{"formula": "FePdS2", "sg": "#187", "xc": "HISS", "remark": "doubtful", "V/N [Å^3/atom]": 17.6}
{"formula": "hafnium ditelluride", "sg": "#186", "case": "at p = 4.5 GPa", "xc": "r2SCAN+D3(BJ)", "V/N [Å^3/atom]": 27.7}
{"formula": "BaTa2N4", "sg": "#9", "xc": "r2SCAN", "V/N [Å^3/atom]": 19.4}
{"formula": "ScZrRuPt", "sg": "F-43m", "case": "-1% biaxial strain in the (001) plane", "xc": "r2SCAN", "V/N [Å^3/atom]": 17.5}
{"formula": "BaSrMg3O5", "sg": "Imm2", "xc": "rigid-ion Morse (force field)", "V/N [Å^3/atom]": 13.8}
{"formula": "Rb2LiPS4", "sg": "#70", "xc": "r2SCAN+rVV10", "V/N [Å^3/atom]": 26.9}
{"formula": "Pb3ZnSTe3", "sg": "#160", "xc": "HSE06", "remark": "doubtful: this method may have relaxed the cell to another structure than the given one", "V/N [Å^3/atom]": 30.6}
{"formula": "Ca4TiAs4", "sg": "P-43n", "xc": "r2SCAN", "V/N [Å^3/atom]": 26.2}
{"formula": "ordered WS1.5Te0.5", "sg": "#1", "xc": "r2SCAN+D3(BJ)", "V/N [Å^3/atom]": 20.0}
{"formula": "AgNiSe4", "sg": "#13", "xc": "r2SCAN", "V/N [Å^3/atom]": 21.4}
{"formula": "ZrAgIn2", "sg": "P4/mmm", "xc": "PBEsol", "V/N [Å^3/atom]": 20.2}
{"formula": "Ir7Al3", "sg": "#12", "case": "-2% biaxial strain parallel to (010)", "xc": "r2SCAN", "V/N [Å^3/atom]": 13.7}
{"formula": "ordered Sn0.5Ge0.5O2", "sg": "#119", "case": "+1% biaxial strain parallel to (001)", "xc": "SCAN+rVV10", "V/N [Å^3/atom]": 12.1}
{"formula": "CaAgF5", "sg": "P-1", "xc": "r2SCAN", "V/N [Å^3/atom]": 14.2}
{"formula": "YSiO", "sg": "#63", "xc": "PBEsol", "V/N [Å^3/atom]": 17.0}
{"formula": "BiMgCoO5", "sg": "P21/c", "xc": "r2SCAN+U", "V/N [Å^3/atom]": 13.2}
{"formula": "AuCuO2", "sg": "#166", "xc": "MACE-MPA-0 (machine-learned potential)", "V/N [Å^3/atom]": 14.6}
{"formula": "G-phase Mg6Ni16Si7", "xc": "r2SCAN+rVV10", "V/N [Å^3/atom]": 12.0}
{"formula": "NaTm(SO4)2", "sg": "#11", "xc": "r2SCAN", "V/N [Å^3/atom]": 12.4}
{"formula": "Sc5Pt4Sn", "sg": "P4/mmm", "xc": "PET-OMat-S (machine-learned potential)", "V/N [Å^3/atom]": 19.1}
{"formula": "CaMn4O5", "sg": "C2/m", "xc": "r2SCAN+U", "V/N [Å^3/atom]": 11.5}
{"formula": "MoCo2Ti", "sg": "#139", "case": "at p = 10 GPa", "xc": "PET-OMat-S (machine-learned potential)", "V/N [Å^3/atom]": 12.4}
{"formula": "kaliochalcite (KH3Cu2S2O10)", "xc": "PBEsol", "V/N [Å^3/atom]": 10.5}
{"formula": "Rb2YScSe4", "sg": "#10", "xc": "r2SCAN+rVV10", "V/N [Å^3/atom]": 28.7}
{"formula": "LaCo2Ir2B4", "sg": "#81", "xc": "r2SCAN", "V/N [Å^3/atom]": 11.9}
{"formula": "CsAgHgS2", "sg": "#67", "xc": "r2SCAN+rVV10", "V/N [Å^3/atom]": 27.8}
{"formula": "ZrPtAuZn", "sg": "#216", "xc": "r2SCAN", "V/N [Å^3/atom]": 17.2}
{"formula": "ScPtGe2As5", "sg": "#11", "xc": "r2SCAN+rVV10", "V/N [Å^3/atom]": 22.4}
{"formula": "ordered Mg0.4Zn0.6S0.8Te0.2", "sg": "#160", "case": "+1.5% biaxial strain parallel to (0001)", "xc": "r2SCAN+rVV10+SOC", "V/N [Å^3/atom]": 22.8}
{"formula": "Al2Se3S2", "sg": "#8", "xc": "r2SCAN", "V/N [Å^3/atom]": 23.8}
{"formula": "LiZn2GaS4", "sg": "#121", "xc": "SevenNet-l3i5 (machine-learned potential)", "V/N [Å^3/atom]": 20.2}
{"formula": "SnPt2SSe5", "sg": "#156", "case": "+3% biaxial strain parallel to (0001)", "xc": "rev-vdW-DF2", "V/N [Å^3/atom]": 22.1}